First-principles data

Compound, Space group, Functional, Result
InGaPAs, No. 160, PBE, conventional cell volume (hexagonal axes) 301.1 Å³; number of formula units Z 3; volume per atom 25.09 Å³
TaP, No. 187, PBE, conventional cell volume (Z = 1) 31.74 Å³
PrY3H6, No. 164, r²SCANh, conventional cell volume (30 atoms) 428.7 Å³
body-centered tetragonal ZnO, -, PBEsol, conventional cell volume (8 atoms) 98.63 Å³
Au5In, No. 155, PBEsol, "conventional cell volume (hexagonal axes, Z = 3) 316.4 Å³"
stannite Cu2ZnGeSe4, -, r2SCAN, conventional cell volume 348.3 Å³; number of formula units Z 2
Zr2RuRh, No. 225, LDA, conventional cell volume 268.3 Å³; number of atoms in the cell 16
cubic antiperovskite Ca3NSb, -, PBEsol, conventional cell volume (5 atoms) 110.8 Å³
LuY2O4I, P4/mmm, HSE06, conventional cell volume 142.4 Å³; number of atoms in the cell 8
Cu15RhB16Se16S16, No. 1, r²SCANh, conventional cell volume 992.6 Å³; number of atoms in the cell 64
TaO2F, Imma, PBEsol, conventional cell volume 243.1 Å³; number of atoms in the cell 16
MgCdZnO3, No. 8, r2SCAN, conventional cell volume 318.5 Å³; number of atoms in the cell 24
Mn6WCr, Amm2, PBEsol, conventional cell volume 182.6 Å³; number of atoms in the cell 16
A15 Nb3Sn, Pm-3n, PET-OMAD-S (machine-learned potential), conventional cell volume (8 atoms) 145.4 Å³
tetragonal TlInTe2, No. 140, vdW-DF2, conventional cell volume (Z = 4) 622.7 Å³
Nb3W5, No. 160, r2SCAN, conventional cell volume (hexagonal axes) 396.5 Å³; number of formula units Z 3